CrMn₂Rh (space group P4/mmm); r2SCAN+SOC; orbital moments (spins along c, Cr): -0.021 μB